First-principles data

FeAl₂Si₂ (C2/m)
functional: r2SCAN
spin-spiral energy gain over the lowest collinear state: 0.0 meV per magnetic atom
fraction of the spin-twist energy cost canceled by competing exchange interactions: 10 %
canting angle from collinear alignment of the spin spiral's closest spins that rotate relative to each other: 0.00 °
spin-spiral twist rate q: 0 ° per nm

La₂Ni₂O₅ (C2/c)
functional: r²SCAN+U
spin-spiral energy gain over the lowest collinear state: 0.0 meV per magnetic atom
fraction of the spin-twist energy cost canceled by competing exchange interactions: 0.00 %
canting angle from collinear alignment of the spin spiral's closest spins that rotate relative to each other: 0.00 °
spin-spiral twist rate q: 0 ° per nm